InN (space group R3m, No. 160) / r2SCAN meta-GGA / wavenumber of the lowest-lying optical phonon at the Brillouin zone centre (negative if imaginary) 53.84 cm-1 / mean κ_lat (T = 300 K) 81.93 W/m·K / in-plane (⊥ c) lattice thermal conductivity at 300 K 88.44 W/m·K / direction-averaged lattice contribution to the thermal conductivity at 300 K with every element isotopically pure 82.99 W/m·K [observed: InN (P63mc): thermal conductivity 120 W/(m K); InN (wurtzite, P63mc): thermal conductivity 1 W/(cm K) (300 K)]
AlLaPt4 (space group Cmmm, No. 65) / r2SCAN meta-GGA / ρλ along the worst axis 20.7 ×10⁻¹⁶ Ω m²
Ca9O9Re (space group P4/nmm, No. 129) / r2SCAN meta-GGA / ΔE_f -2.98 eV/atom
KZrF5·H2O (space group P21/c) / r2SCAN meta-GGA / conduction-band effective mass 23.00 mₑ
double perovskite HoO6RuSr2, (1 0 -1)-oriented surface, terminated by O over O and O / r2SCAN meta-GGA (remark: 4f levels left out) / calculated surface band gap 0.92 eV
BaCa2 (space group Fd-3m, No. 227) / r2SCAN meta-GGA / calculated band-gap energy 0.00 eV
GeI2Sr4Te (space group P2/m, No. 10) / GGA-PBEsol / calculated energy gap between occupied and unoccupied states 0.000 eV
Ce3NpRb3S8 (space group R-3m, No. 166) / r2SCAN+rVV10 / calculated E_g^dir 0.16 eV
CaSb2Te4 (space group R-3m), at 300 K / r2SCAN+rVV10 / wavenumber below which vibrational modes carry 50% of the heat current 39 cm-1 / wavenumber below which vibrational modes carry 90% of the heat current 91 cm-1
FLaMo2O7 (space group P2/c, No. 13) / r2SCAN meta-GGA / elastic shear modulus 24.8 GPa / elastic modulus (E) 65.7 GPa / Poisson ratio (ν) 0.33 / density 4.23 g/cc / bulk modulus 58.4 GPa / A^U 3.9
AuSnAs (space group P3m1) / HSE06 hybrid DFT (remark: without LO-TO splitting) / top zone-centre optical mode 121 cm-1
F3KPd (space group Pm-3m, No. 221) / r2SCAN meta-GGA (remark: has imaginary modes; without LO-TO splitting) / top zone-centre optical mode 463 cm-1
Ag3KSe2 (space group C2/m, No. 12) / r2SCAN meta-GGA / energy above the convex hull 0.0 meV per atom / atomization energy per atom 2.93 eV/atom / density 5.96 g/cc
Ni2AgSn4 (space group R-3m) / r2SCAN meta-GGA / bulk modulus K 91 GPa
CaO8Sr2V2 (space group Cm, No. 8) / GGA-PBEsol (remark: doubtful) / conduction-band effective mass 2.15 mₑ
Ta2VFe3 (space group R-3m) / PET-OMat-S (machine-learned potential) / bulk modulus K 183 GPa
SrLaRh2N2 (space group P-4m2) / r2SCAN meta-GGA / abs(C_Q) for N 1.61 MHz / frequency of the uppermost N NQR line 1.26 MHz
AlMn4W (space group F-43m, No. 216) / r2SCAN meta-GGA / calculated energy gap including spin-orbit interaction 0.00 eV
LaFe4Cm3O12 (space group Pm, No. 6) / HSE06 hybrid DFT / calculated band-gap energy 3.64 eV
CLaN2O2Y (space group P3m1, No. 156) / r2SCAN meta-GGA / elastic modulus c11 166 GPa / elastic modulus c12 86.4 GPa / elastic modulus c13 82.8 GPa / elastic modulus c33 206 GPa / elastic modulus c44 7.4 GPa / elastic modulus c14 -3.2 GPa
LaS (space group P63/mmc, No. 194) / r2SCAN+rVV10 / plasmonic figure of merit −ε′/ε″ at 633 nm 0.39 / percentage of solar radiation absorbed by an opaque slab 57 % / visible light transmission (VLT) through a 10 nm film 64 % / bandwidth of hyperbolic dispersion 0.00 eV / mean imaginary dielectric constant ε₂ due to interband transitions at wavelengths of 800 to 2500 nm 22
P7Rh12Y2 (space group P-3, No. 147) / r2SCAN meta-GGA / elastic modulus c15 0.6 GPa
CoFe3Ni7Pt (space group Pmmm, No. 47) / HSE06 hybrid DFT / atomic volume 11.7 Å³/atom
SSeW (space group R3m, No. 160) / r2SCAN+D3(BJ) / total energy minus that of the P3m1 configuration in which 13% of pairs are unlike -4.469 meV per atom
Al2Se6Zn3 (space group R3, No. 146), positive charge carriers (holes) / HSE06+SOC / thermopower at 600 K for a doping level of 1e+18 cm⁻³ 644 μV/K / thermopower at 600 K for a doping level of 1e+19 cm⁻³ 446 μV/K / thermopower at 600 K for a doping level of 1e+20 cm⁻³ 254 μV/K / thermopower at 600 K for a doping level of 1e+21 cm⁻³ 98 μV/K
Fe4NbTi3 (space group P4/mmm, No. 123) / r2SCAN+SOC / orbital contribution to the Nb magnetic moment with spins oriented along the a axis -0.013 μ_B
Ba6S4Te (space group Cmcm, No. 63), at T = 300 K / r2SCAN+rVV10 / median speed of heat-carrying phonons along the lowest-κ direction 1.0 km/s / median phonon scattering time for heat-carrying modes in the direction of poorest heat conduction 20 ps
inverse perovskite Ba3OPb / r2SCAN+rVV10 / colour parameter L* 70 / a* coordinate in CIELAB color space -3 / b* value 8 / chroma C* 8
Tb2Al (space group Pnma) / r2SCAN meta-GGA / absorption cross section per particle volume (C_abs/V) for a small sphere immersed in water, 400 to 700 nm 17 μm²/μm³ / absorption cross section per particle volume (C_abs/V) for a small sphere immersed in water, 700 to 1350 nm 5.3 μm²/μm³
Se3UV (space group Pnma, No. 62) / r2SCAN meta-GGA / rms vibrational amplitude of uranium along a single axis at T = 298 K 0.094 Å / rms vibrational amplitude of vanadium along a single axis at T = 298 K 0.089 Å / rms vibrational amplitude of selenium along a single axis at T = 298 K 0.091 Å
kaolinite (Al2H4O9Si2), electrons as charge carriers / HSE06+SOC / thermopower at 300 K for a doping level of 1e+18 cm⁻³ -399 μV/K / thermopower at 300 K for a doping level of 1e+19 cm⁻³ -209 μV/K / thermopower at 300 K for a doping level of 1e+20 cm⁻³ -66 μV/K
HfI6K2O18 (space group R-3, No. 148) / r2SCAN meta-GGA / shortest I–O bond length 1.81 Å / shortest Hf–O bond length 2.07 Å / shortest K–O bond length 2.87 Å